First-principles data

According to HSE06, Au2InBi in Pmmn has a theoretical energy band gap of 0.00 eV.

At the WC level, CaLaZr2O6 in R32, No. 155 (with the lattice vectors of CaLaTi2O6) shows a theoretical energy band gap of 0.00 eV.

According to r²SCAN, Ca7YPd8 in Pmm2 has a theoretical energy band gap of 0.00 eV.

According to DD-r2SCANH, Li2TlAsS4 in I-42m (+1.5% biaxial strain in the (100) plane) has a theoretical energy band gap of 2.78 eV.

According to r²SCAN, Ta8Ni7B6 in R-3, No. 148 has a theoretical energy band gap of 0.00 eV.

At the r2SCAN+U+rVV10 level, Fe2RhI8 in Cm, No. 8 shows a theoretical energy band gap of 0.78 eV.

At the HSE06 level, calcium-ferrite-type CaGa2O4 shows a theoretical energy band gap of 5.08 eV.

At the r²SCAN level, ZrNb6Sn6 in P6/mmm, No. 191 shows a theoretical energy band gap of 0.00 eV.

According to HSE06, Ca2IrO4 in I41/acd, No. 142 has a theoretical energy band gap of 0.97 eV.

According to r²SCAN, Zr(SeO4)2 in Pnma, No. 62 has a theoretical energy band gap of 3.61 eV.

At the HSEsol level, Sr7Ga16PoTe16Se16 in P2, No. 3 shows a theoretical energy band gap of 1.90 eV.

According to MS-PBEl, Co2AuSn4 in R-3m, No. 166 (at 2.5 GPa) has a theoretical energy band gap of 0.00 eV.

According to HSE06, Hf10PbSi in C2/m, No. 12 has a theoretical energy band gap of 0.00 eV.

At the r²SCAN level, K3Ta2NbO9 in P-3m1, No. 164 shows a theoretical energy band gap of 2.35 eV.

At the HSE06 level, ScGa5N6 in P3m1, No. 156 (with the lattice vectors of ScAl5N6) shows a theoretical energy band gap of 3.85 eV.

At the TPSSh level, BaMgLa2O5 in Immm, No. 71 shows a theoretical energy band gap of 3.55 eV.

When unstrained SiC (4H, P63mc) is measured, the band gap is 3.26 eV (300 K). At the SOGGA level, 27R-silicon carbide in R3m, No. 160 (uniaxially strained by -3% along [1-100]) shows a theoretical energy band gap of 1.35 eV.

At the r2SCAN+D3(BJ) level, PtTiNb2S8 in P3m1, No. 156 (at 1.5 GPa) shows a theoretical energy band gap of 0.00 eV.

At the PBEsol+SOC level, Ca2GdO3 in P-3m1, No. 164 (remark: not the ground state) shows a theoretical energy band gap of 0.00 eV.

At the HSE06 level, gadolinium indate in P63cm, No. 185 shows a theoretical energy band gap of 3.44 eV.

At the r²SCAN level, Sr4CoN3 in P21/c, No. 14 shows a theoretical energy band gap of 0.85 eV.

According to r²SCAN, KAlZr2O6 in Pmmm, No. 47 has a theoretical energy band gap of 2.68 eV.

According to r2SCAN+rVV10, RbLiZrBr6 in P-31c, No. 163 has a theoretical energy band gap of 3.34 eV.

At the PBEsol level, ordered Ba0.5Sr0.5NiSi in Imma, No. 74 shows a theoretical energy band gap of 0.00 eV.